Compound, Space group, Method, Theoretical energy band gap [eV]
KMo2Br5F2, C2, HSE06, 3.44